Computed values

According to MACE-MPA-0 (machine-learned potential), Ce2O2S (P-3m1) has an atomic volume of 18.3 Å3/atom.

At the DFT-r2SCAN level, tetragonal RuCo$_{8}$BaSi$_{4}$ (No. 140) shows a shear modulus of elasticity of 62 GPa and a Young modulus of 166 GPa.

According to r2SCAN+rVV10, orthorhombic NiTaRb$_{2}$Se$_{4}$ (No. 70) has an average Bader volume of Rb of 28.9 Å^3, an average Bader volume of Ni of 14.5 Å^3, an average Bader volume of Ta of 16.1 Å^3 and an average Bader volume of Se of 37.5 Å^3.

At the r2SCAN+rVV10 level, the trigonal ZrTe$_{2}$ (0001)/hexagonal K$_{3}$As (0001) interface, fit 2 (remark: this method failed a lab check: work of separation) shows an interface separation energy of 0.611 J/m2.

At the r2SCAN+rVV10 level, orthorhombic Co$_{2}$LuB$_{2}$ (No. 70) shows a density of electronic states g(E) within roughly 0.2 eV on either side of the Fermi level of 0.398 states/eV per atom.

At the DFT-PBEsol level, monoclinic Pt$_{2}$Ge$_{2}$TeSe (No. 4) ((4,4) superlattice) (remark: doubtful) shows a hole effective mass m$_{h}$* harmonically averaged over directions of 0.239 m_e.

At the r2SCAN+SOC level, cubic GaZnScCa (No. 216) (remark: doubtful: it includes the strain energy of another functional's geometry) shows an E$_{f}$ of -0.41 eV per atom.

At the DD-PBE0 level, cubic Mg$_{4}$SSe$_{3}$ (No. 221) (at p = 3 GPa) shows a calculated minimum direct band gap of 2.975 eV.